## Si4TaTi (Amm2)
DFT (PBE) results
unit cell volume: 176.1 Å³
number of formula units Z: 2

## L12 Al3Sc (Pm-3m)
DFT (PBE) results
unit cell volume (4 atoms): 69.20 Å³